formula, symmetry, functional, result
MgZnGeSiAs4, I-4, r2SCAN, unit cell volume 368.5 Å³; number of atoms in the cell 16; volume per atom 23.03 Å³
CdS, Cmc2_1, LDA, unit cell volume (8 atoms) 193.7 Å³
IBr3Cl, P1, r2SCAN+rVV10, cell volume (Z = 2) 342.6 Å³
LiTiN3, R-3m, r2SCAN+D4, "unit cell volume (hexagonal axes, Z = 6) 287.7 Å³; volume per atom 9.590 Å³"
NbMoCuAl3, R3m, r2SCAN, unit-cell volume (hexagonal axes) 260.9 Å³; number of formula units Z 3; volume per atom 14.50 Å³
InGaPAs, Cm, PBEsol, cell volume 574.7 Å³; number of formula units Z 6
MgCd4Zn3S8, P3m1, r2SCAN, cell volume 365.1 Å³; number of formula units Z 1; volume per atom 22.82 Å³
cubic BaTiO3, Pm-3m, PW91, volume of the conventional unit cell 65.18 Å³; number of formula units Z 1
CaMgSe2, P-4m2, PET-OMAD-S (machine-learned potential), volume of the conventional unit cell (4 atoms) 120.4 Å³
Ba4AuPSeS, Pm, PBEsol, cell volume V 552.1 Å³; number of formula units Z 2
B2 NiAl, -, PW91, conventional cell volume 24.18 Å³; number of formula units Z 1
Li3Co3Te2O12, P-1, r2SCAN+U, conventional cell volume 194.6 Å³; number of formula units Z 1
TiInO3, R3c, PBE, "cell volume V (hexagonal axes, Z = 6) 354.4 Å³; volume per atom 11.81 Å³"
SiBCP, P3m1, r2SCAN, conventional cell volume (Z = 1) 44.08 Å³
Ti8CN3, C222, PET-MAD-S 1.6 (machine-learned potential), unit cell volume (24 atoms) 306.1 Å³
ScZrPd2Sn2, R3m, r2SCAN, "volume of the unit cell (hexagonal axes, 18 atoms) 387.4 Å³; volume per atom 21.52 Å³"